DFT results

At the r2SCAN+rVV10 level, GeSbTe (P3̄m1) shows a ⟨ε_2^inter⟩ (λ = 800–2500 nm) of 29.6, a volume-normalized absorption cross-section of a small spherical particle in water, averaged over λ = 700–1350 nm of 2.5 μm² per μm³ and a volume-normalized absorption cross-section of a small spherical particle in water, averaged over λ = 400–700 nm of 8.2 μm² per μm³.